orthorhombic Ni₈ZnSi₂ (space group Immm) was studied in DFT (LDA), where its density of states within about 0.4 eV of the Fermi energy equals 0.831 states/eV per atom. hexagonal TiCr₂AlC₂ (space group P6₃/mmc) (under uniaxial strain of +2% in the [0001] direction, other dimensions fixed) was studied in HISS, where its density of states within about 0.4 eV of the Fermi energy equals 0.177 states/eV per atom, its spin polarisation near the Fermi level equals -23.72 % and its maximum local spin moment equals 2.365 Bohr magnetons. Within DFT-PBEsol, tetragonal ZrCuSi₂ (space group P4/nmm) is found to have a density of states within about 0.4 eV of the Fermi energy of 0.372 states/eV per atom. Within DFT-r2SCAN, an Y_Pt⁰ center (5-fold site) in tetragonal Y₂Pt₃AgGe₄ (space group P-4m2) (30-atom supercell) is found to have a density of states within about 0.4 eV of the Fermi energy of 0.369 states/eV per atom. Within DFT-r2SCAN, trigonal W₂Ti₂STe₇ (space group P3m1) is found to have a density of states within about 0.4 eV of the Fermi energy of 0.331 states/eV per atom. tetragonal AuGa₂Se₄ (space group P-42m) was studied in r2SCAN+SOC, where its density of states within about 0.4 eV of the Fermi energy equals 0.447 states/eV per atom. Within DFT-HSE06, TaNb7C4 (space group Cm) (middle pair) is found to have a density of states within about 0.4 eV of the Fermi energy of 0.215 states/eV per atom. Within DFT-r2SCAN, SrCd2YTe4 (space group Imma) (Imma order with 62% unlike pairs) is found to have a density of states within about 0.4 eV of the Fermi energy of 0.417 states/eV per atom and an energy per atom referenced to the P2/m atomic arrangement of -4.154 meV per atom. Within optPBE-vdW, Pb substituting for V in 1T-VSe2 (space group P-3m1) (25% Pb) is found to have a density of states within about 0.4 eV of the Fermi energy of 0.672 states/eV per atom, a spin polarisation near the Fermi level of 37.09 %, a total magnetic moment per cell of 3.403 Bohr magnetons and a maximum local spin moment of 1.291 Bohr magnetons. A V_Sc⁰ center (12-fold site) in hexagonal Sc₈Te (space group P-62m) (27-atom supercell) was studied in DFT-HSE06, where its density of states within about 0.4 eV of the Fermi energy equals 0.722 states/eV per atom. tetragonal La₅In₂As (space group I4/mcm) was studied in DFT-PBEsol, where its density of states within about 0.4 eV of the Fermi energy equals 0.970 states/eV per atom. Within TM, orthorhombic Ti₆MoWSi₈ (space group Cmmm) is found to have a density of states within about 0.4 eV of the Fermi energy of 0.592 states/eV per atom. Within DFT-r2SCAN, cubic ordered Ta₁.₇₅Nb₁.₂₅Cr (space group P-43m) is found to have a density of states within about 0.4 eV of the Fermi energy of 1.200 states/eV per atom and a mixing energy relative to Nb₃Cr and Ta₃Cr in the Fm-3m structure of -19.23 meV per atom. triclinic C₁₈H₁₂CuS₁₂ (space group P-1) was studied in DFT (LDA), where its density of states within about 0.4 eV of the Fermi energy equals 0.138 states/eV per atom. trigonal LiPd₂Cu₉ (space group P-3m1) was studied in DFT-PBEsol, where its density of states within about 0.4 eV of the Fermi energy equals 0.321 states/eV per atom. ZrTiSe2S2 (space group P2/m) was studied in rev-vdW-DF2, where its density of states within about 0.4 eV of the Fermi energy equals 0.212 states/eV per atom and its mixing energy relative to ZrTiSe₄ and ZrTiS₄ in the P2/m structure equals -4.632 meV per atom. A La_Ti center (site 3 of 3) in monoclinic Ba₂Ti₆O₁₃ (space group C2/m) (1 out of 12) was studied in DFT-HSE06, where its density of states within about 0.4 eV of the Fermi energy equals 0.074 states/eV per atom. A Mo_Ti center in monoclinic TiPt₇ (space group C2/m) (1 out of 4) was studied in DFT-PBEsol, where its density of states within about 0.4 eV of the Fermi energy equals 0.915 states/eV per atom. A Bi_Sb center in cubic AuSnSb (space group F-43m) (1 out of 8) was studied in DFT-PBEsol, where its density of states within about 0.4 eV of the Fermi energy equals 0.380 states/eV per atom. Within DFT-HSE06, LaCu4Ga6 (space group P-6m2) is found to have a density of states within about 0.4 eV of the Fermi energy of 0.268 states/eV per atom. orthorhombic Hf₃Ge₄ (space group Cmcm) was studied in MS-B86bl, where its density of states within about 0.4 eV of the Fermi energy equals 0.371 states/eV per atom. Within r2SCAN+D4, an Ag_Al⁰ center (next to 2 Ag and 10 Cu) in orthorhombic Ag₂Cu₇Al₃ (space group Imm2) (36-atom supercell) is found to have a density of states within about 0.4 eV of the Fermi energy of 0.281 states/eV per atom. Within DFT-r2SCAN, monoclinic Ge₅Pb₃C₆ (space group Cm) is found to have a density of states within about 0.4 eV of the Fermi energy of 0.229 states/eV per atom. A Fe_V⁰ center in rhombohedral V₃FeGaSe₈ (space group R3m) (26-atom supercell) was studied in OFR2 (remark: doubtful: the cells may differ in a second way, such as a distortion that only some of them made, so their differences needn't come from the stated change), where its density of states within about 0.4 eV of the Fermi energy equals 0.439 states/eV per atom, its spin polarisation near the Fermi level equals 38.41 %, its total magnetic moment per cell equals 12.97 Bohr magnetons and its maximum local spin moment equals 2.385 Bohr magnetons. Within rVV10, monoclinic SnPt₃Se₈ (space group C2/m) is found to have a density of states within about 0.4 eV of the Fermi energy of 0.237 states/eV per atom, a shear modulus (VRH average) of 26.06 GPa, an E_VRH of 66.13 GPa and a ν (Hill average) of 0.269. A Mg_Ca center in orthorhombic Ca₂CuO₃ (space group Immm) (1 out of 10) was studied in HISS, where its density of states within about 0.4 eV of the Fermi energy equals 0.095 states/eV per atom. A Nᵢ⁰ center in hexagonal LaFe₃Ge₂ (space group P6₃/mmc) (36-atom supercell) was studied in DFT-HSE06, where its density of states within about 0.4 eV of the Fermi energy equals 0.401 states/eV per atom, its spin polarisation near the Fermi level equals -20.81 % and its maximum local spin moment equals 3.095 Bohr magnetons. A Co_Cr center in cubic ScMoCr₄ (space group F-43m) (25% Co-doped) was studied in DFT-PBEsol, where its density of states within about 0.4 eV of the Fermi energy equals 1.204 states/eV per atom. Within LAK, SrCaMg6 (space group P4/mmm) is found to have a density of states within about 0.4 eV of the Fermi energy of 0.501 states/eV per atom. monoclinic SrMnNiGe₂ (space group C2) was studied in DFT-r2SCAN, where its density of states within about 0.4 eV of the Fermi energy equals 0.599 states/eV per atom, its spin polarisation near the Fermi level equals -0.83 % and its maximum local spin moment equals 3.345 Bohr magnetons. tetragonal ScPdIn₅ (space group P4/mmm) was studied in WC, where its density of states within about 0.4 eV of the Fermi energy equals 0.418 states/eV per atom. triclinic WMoRu₅Ir (space group P1) was studied in DFT-r2SCAN, where its density of states within about 0.4 eV of the Fermi energy equals 0.814 states/eV per atom and its energy per atom referenced to the Amm2 atomic arrangement equals 0.571 meV per atom.